First-principles data

With r²SCAN+U shifted to the HSE06 gap, we obtain for Mn5VO8 [C2/m] a zero-frequency electronic refractive index of 2.16, an optical permittivity ε_opt of 4.68, an index of refraction at 589 nm of 2.27, a double refraction at long wavelengths of 0.033, a double refraction for 589 nm light of 0.026 and a direct absorption edge (α = 1 μm⁻¹) of 3.07 eV.
When PbZrO3 (Pbam) is measured, the refractive index is 2.2 (at 589 nm, greatest principal value) and the electronic permittivity is 4.8. With r²SCAN shifted to the HSE06 gap, we obtain for PbZrO3 [Cm] a zero-frequency electronic refractive index of 2.30, an optical permittivity ε_opt of 5.29, an index of refraction at 589 nm of 2.38, a double refraction at long wavelengths of 0.034, a double refraction for 589 nm light of 0.038 and an Abbe no. of 22.
Calculations on SiP [C2/m] with r²SCAN+rVV10 shifted to the HSE06 gap yield a zero-frequency electronic refractive index of 3.00, an optical permittivity ε_opt of 9.02, an index of refraction at 589 nm of 3.31, a double refraction at long wavelengths of 0.214, a double refraction for 589 nm light of 0.242 and a direct absorption edge (α = 1 μm⁻¹) of 2.31 eV.
With r²SCAN+rVV10 shifted to the HSE06 gap, we obtain for matlockite-type BiOI a zero-frequency electronic refractive index of 2.64, an optical permittivity ε_opt of 6.98, an index of refraction at 589 nm of 2.85, a double refraction at long wavelengths of 0.227, a double refraction for 589 nm light of 0.292 and a direct absorption edge (α = 1 μm⁻¹) of 2.86 eV.
Calculations on C14H16B2F4N4 [P21/c] with r²SCAN+rVV10 shifted to the HSE06 gap yield a zero-frequency electronic refractive index of 1.89, an optical permittivity ε_opt of 3.55, an index of refraction at 589 nm of 2.20, a double refraction at long wavelengths of 0.608, a double refraction for 589 nm light of 1.243 and a direct absorption edge (α = 1 μm⁻¹) of 2.54 eV.
With r²SCAN shifted to the HSE06 gap, we obtain for PbUO4 [Pbcm] a zero-frequency electronic refractive index of 2.23, an optical permittivity ε_opt of 4.99, an index of refraction at 589 nm of 2.31, a double refraction at long wavelengths of 0.103, a double refraction for 589 nm light of 0.099 and an Abbe no. of 23.
Calculations on Tl3TaSeS3 [R3m] with r²SCAN+rVV10 shifted to the HSE06 gap yield a zero-frequency electronic refractive index of 2.66, an optical permittivity ε_opt of 7.07, an index of refraction at 589 nm of 2.91, a double refraction at long wavelengths of 0.040, a double refraction for 589 nm light of 0.058 and an Abbe no. of 7.8.
With r²SCAN+rVV10 shifted to the HSE06 gap, we obtain for C13H12Br2N4OPb [P-1] a zero-frequency electronic refractive index of 1.93, an optical permittivity ε_opt of 3.74, an index of refraction at 589 nm of 2.02, a double refraction at long wavelengths of 0.418, a double refraction for 589 nm light of 0.514 and an Abbe no. of 13.
With r²SCAN shifted to the HSE06 gap, we obtain for AgTaO3 [R-3] a zero-frequency electronic refractive index of 2.10, an optical permittivity ε_opt of 4.41, an index of refraction at 589 nm of 2.16, a double refraction at long wavelengths of 0.048, a double refraction for 589 nm light of 0.044 and an Abbe no. of 28.
Calculations on FrAuS2 [Cmcm] with r²SCAN+rVV10 shifted to the HSE06 gap yield a zero-frequency electronic refractive index of 2.14, an optical permittivity ε_opt of 4.60, an index of refraction at 589 nm of 2.33, a double refraction at long wavelengths of 0.726, a double refraction for 589 nm light of 0.984 and a direct absorption edge (α = 1 μm⁻¹) of 2.72 eV.
With r²SCAN+rVV10 shifted to the HSE06 gap, we obtain for Na4ScPu3Se8 [R-3m] a zero-frequency electronic refractive index of 2.45, an optical permittivity ε_opt of 5.99, an index of refraction at 589 nm of 2.95, a double refraction at long wavelengths of 0.290, a double refraction for 589 nm light of 0.769 and a direct absorption edge (α = 1 μm⁻¹) of 2.01 eV.
Calculations on CsBiHgTe3 [Cmcm] with r²SCAN shifted to the HSE06 gap + SOC yield a zero-frequency electronic refractive index of 3.64, an optical permittivity ε_opt of 13.3, an index of refraction at 589 nm of 3.67, a double refraction at long wavelengths of 1.053, a double refraction for 589 nm light of 1.153 and a direct absorption edge (α = 1 μm⁻¹) of 0.92 eV.
Calculations on C10H10N2O [P-1] with r²SCAN+rVV10 shifted to the HSE06 gap yield a zero-frequency electronic refractive index of 1.85, an optical permittivity ε_opt of 3.42, an index of refraction at 589 nm of 1.93, a double refraction at long wavelengths of 0.590, a double refraction for 589 nm light of 0.724 and an Abbe no. of 13.
With r²SCAN+rVV10 shifted to the HSE06 gap, we obtain for CaYCuTe3 [Cmcm] a zero-frequency electronic refractive index of 2.93, an optical permittivity ε_opt of 8.60, an index of refraction at 589 nm of 3.38, a double refraction at long wavelengths of 0.032, a double refraction for 589 nm light of 0.086 and a direct absorption edge (α = 1 μm⁻¹) of 1.76 eV.
Calculations on PuBrF2 [Cmcm] with r²SCAN shifted to the HSE06 gap yield a zero-frequency electronic refractive index of 1.81, an optical permittivity ε_opt of 3.28, an index of refraction at 589 nm of 1.85, a double refraction at long wavelengths of 0.195, a double refraction for 589 nm light of 0.229 and an Abbe no. of 26.
Calculations on Cs2Sr2NpS6 [C2/m] with r²SCAN+rVV10 shifted to the HSE06 gap yield a zero-frequency electronic refractive index of 2.23, an optical permittivity ε_opt of 4.98, an index of refraction at 589 nm of 2.92, a double refraction at long wavelengths of 0.093, a double refraction for 589 nm light of 0.619 and a direct absorption edge (α = 1 μm⁻¹) of 1.94 eV.
Calculations on NaFeNbSe3 [P21/m] with r²SCAN shifted to the HSE06 gap yield a zero-frequency electronic refractive index of 3.50, an optical permittivity ε_opt of 12.2, an index of refraction at 589 nm of 3.15, a double refraction at long wavelengths of 1.122, a double refraction for 589 nm light of 0.349 and a direct absorption edge (α = 1 μm⁻¹) of 1.13 eV.
With r²SCAN+rVV10 shifted to the HSE06 gap, we obtain for TlIn5Br6 [C2/m] a zero-frequency electronic refractive index of 2.43, an optical permittivity ε_opt of 5.92, an index of refraction at 589 nm of 2.73, a double refraction at long wavelengths of 0.001, a double refraction for 589 nm light of 0.003 and a direct absorption edge (α = 1 μm⁻¹) of 1.74 eV.
With r²SCAN shifted to the HSE06 gap, we obtain for Ca2PN3 [Cmce] a zero-frequency electronic refractive index of 2.13, an optical permittivity ε_opt of 4.54, an index of refraction at 589 nm of 2.19, a double refraction at long wavelengths of 0.072, a double refraction for 589 nm light of 0.085 and an Abbe no. of 27.
With r²SCAN shifted to the HSE06 gap, we obtain for SrRhIrP2 [P3221] a zero-frequency electronic refractive index of 5.51, an optical permittivity ε_opt of 30.4, an index of refraction at 589 nm of 3.77, a double refraction at long wavelengths of 0.323, a double refraction for 589 nm light of 1.157 and a direct absorption edge (α = 1 μm⁻¹) of 0.63 eV.
With r²SCAN shifted to the HSE06 gap, we obtain for Sr2CdNpO6 [P21/c] a zero-frequency electronic refractive index of 2.03, an optical permittivity ε_opt of 4.10, an index of refraction at 589 nm of 2.08, a double refraction at long wavelengths of 0.016, a double refraction for 589 nm light of 0.017 and an Abbe no. of 27.
Calculations on LaClF2 [Cmcm] with r²SCAN shifted to the HSE06 gap yield a zero-frequency electronic refractive index of 1.69, an optical permittivity ε_opt of 2.84, an index of refraction at 589 nm of 1.70, a double refraction at long wavelengths of 0.081, a double refraction for 589 nm light of 0.088 and an Abbe no. of 62.
Calculations on Li2AgBiCl6 [R3] with r²SCAN shifted to the HSE06 gap yield a zero-frequency electronic refractive index of 1.95, an optical permittivity ε_opt of 3.78, an index of refraction at 589 nm of 2.00, a double refraction at long wavelengths of 0.025, a double refraction for 589 nm light of 0.027 and an Abbe no. of 23.
Calculations on Li2SrPuBr8 [P-1] with r²SCAN+rVV10 shifted to the HSE06 gap yield a zero-frequency electronic refractive index of 1.87, an optical permittivity ε_opt of 3.51, an index of refraction at 589 nm of 2.02, a double refraction at long wavelengths of 0.090, a double refraction for 589 nm light of 0.166 and a direct absorption edge (α = 1 μm⁻¹) of 2.12 eV.
Calculations on Mn2Nb3VO12 [Pc] with r²SCAN+U shifted to the HSE06 gap yield a zero-frequency electronic refractive index of 2.39, an optical permittivity ε_opt of 5.69, an index of refraction at 589 nm of 2.62, a double refraction at long wavelengths of 0.142, a double refraction for 589 nm light of 0.209 and a direct absorption edge (α = 1 μm⁻¹) of 2.29 eV.
Calculations on AuCr2HS4 [P-6m2] with r²SCAN shifted to the HSE06 gap yield a zero-frequency electronic refractive index of 2.79, an optical permittivity ε_opt of 7.81, an index of refraction at 589 nm of 3.07, a double refraction at long wavelengths of 0.278, a double refraction for 589 nm light of 0.306 and a direct absorption edge (α = 1 μm⁻¹) of 2.96 eV.
Calculations on K3Mg2CdCl9 [P-3m1] with r²SCAN+rVV10 shifted to the HSE06 gap yield a zero-frequency electronic refractive index of 1.68, an optical permittivity ε_opt of 2.83, an index of refraction at 589 nm of 1.70, a double refraction at long wavelengths of 0.001, a double refraction for 589 nm light of 0.001 and an Abbe no. of 45.
With r²SCAN+U shifted to the HSE06 gap, we obtain for VOF2 [P1] a zero-frequency electronic refractive index of 2.00, an optical permittivity ε_opt of 4.02, an index of refraction at 589 nm of 2.22, a double refraction at long wavelengths of 0.344, a double refraction for 589 nm light of 0.532 and a direct absorption edge (α = 1 μm⁻¹) of 2.38 eV.
With r²SCAN+rVV10 shifted to the HSE06 gap, we obtain for AgAlBrCl3 [P1] a zero-frequency electronic refractive index of 1.73, an optical permittivity ε_opt of 3.00, an index of refraction at 589 nm of 1.76, a double refraction at long wavelengths of 0.027, a double refraction for 589 nm light of 0.030 and an Abbe no. of 41.
With r²SCAN shifted to the HSE06 gap, we obtain for BaSF [C2/m] a zero-frequency electronic refractive index of 1.91, an optical permittivity ε_opt of 3.64, an index of refraction at 589 nm of 1.95, a double refraction at long wavelengths of 0.179, a double refraction for 589 nm light of 0.198 and an Abbe no. of 28.
With r²SCAN+U shifted to the HSE06 gap, we obtain for Na2Ce3Br8 [P1] a zero-frequency electronic refractive index of 2.51, an optical permittivity ε_opt of 6.32, an index of refraction at 589 nm of 1.87, a double refraction at long wavelengths of 1.281, a double refraction for 589 nm light of 0.427 and a direct absorption edge (α = 1 μm⁻¹) of 0.73 eV.
Experiment gives KLiSO4 (P63) a refractive index of 1.4717 (hexagonal, at 589 nm, along c) and a size of the birefringence of 0.0006 (II, at 546.1 nm). Calculations on KLiSO4 [P63] with r²SCAN shifted to the HSE06 gap yield a zero-frequency electronic refractive index of 1.51, an optical permittivity ε_opt of 2.27, an index of refraction at 589 nm of 1.51, a double refraction at long wavelengths of 0.000, a double refraction for 589 nm light of 0.000 and an Abbe no. of 88.